{"compound": "BiAlB2O6", "space_group": "C2", "method": "r²SCAN", "shear modulus [GPa]": 20.4, "Young's modulus [GPa]": 49.7, "Poisson ratio": 0.22, "density [g/cm³]": 4.35, "hydrostatic bulk modulus [GPa]": 11.7, "universal anisotropy index": 20}
{"compound": "ZnLi2GeS4", "space_group": "Pc", "method": "r²SCAN", "shear modulus [GPa]": 22.3, "Young's modulus [GPa]": 57.4, "Poisson ratio": 0.29, "density [g/cm³]": 2.90, "hydrostatic bulk modulus [GPa]": 45.1, "universal anisotropy index": 0.22, "observed": "ZnLi2GeS4 (α, orthorhombic): density = 2.922 g/cm³ (X-ray density)"}
{"compound": "CuY3N", "space_group": "Cmcm", "method": "r²SCAN", "shear modulus [GPa]": 38.0, "Young's modulus [GPa]": 99.0, "Poisson ratio": 0.30, "density [g/cm³]": 5.50, "hydrostatic bulk modulus [GPa]": 82.3, "universal anisotropy index": 0.55}
{"compound": "Na2IrN", "space_group": "Immm", "method": "r²SCAN", "shear modulus [GPa]": 34, "Young's modulus [GPa]": 88}
{"compound": "Ni2Mg5CaO8", "space_group": "I4/mmm", "method": "r²SCAN", "shear modulus [GPa]": 118, "Young's modulus [GPa]": 286}
{"compound": "Rh2BaB2N", "space_group": "I4/mmm", "method": "r²SCAN", "shear modulus [GPa]": 53.1, "Young's modulus [GPa]": 144, "Poisson ratio": 0.36, "density [g/cm³]": 7.89, "hydrostatic bulk modulus [GPa]": 170, "universal anisotropy index": 9.1}
{"compound": "Ca2LaInSe4", "space_group": "P2/m", "method": "r²SCAN+rVV10", "shear modulus [GPa]": 24.3, "Young's modulus [GPa]": 62.3, "Poisson ratio": 0.29, "density [g/cm³]": 4.79, "hydrostatic bulk modulus [GPa]": 48.3, "universal anisotropy index": 1.8}
{"compound": "MoMnBaO6", "space_group": "P312", "method": "r²SCAN+U", "shear modulus [GPa]": 41.2, "Young's modulus [GPa]": 109, "Poisson ratio": 0.32, "density [g/cm³]": 4.93, "hydrostatic bulk modulus [GPa]": 93.7, "universal anisotropy index": 1.5}
{"compound": "Fe2ScBP", "space_group": "I4mm", "method": "r²SCAN", "shear modulus [GPa]": 97.1, "Young's modulus [GPa]": 240, "Poisson ratio": 0.24, "density [g/cm³]": 5.48, "hydrostatic bulk modulus [GPa]": 152, "universal anisotropy index": 0.77}
{"compound": "Ca6GeO8", "space_group": "Fm-3m", "method": "r²SCAN", "shear modulus [GPa]": 75.6, "Young's modulus [GPa]": 186, "Poisson ratio": 0.23, "density [g/cm³]": 3.53, "hydrostatic bulk modulus [GPa]": 116, "universal anisotropy index": 0.01}
{"compound": "CaMo2O4", "space_group": "Fd-3m", "method": "r²SCAN+U+rVV10", "shear modulus [GPa]": 22, "Young's modulus [GPa]": 63}
{"compound": "GaAl(H2S)BrCl5·H2O", "space_group": "P-1", "method": "r²SCAN+rVV10", "shear modulus [GPa]": 4, "Young's modulus [GPa]": 10}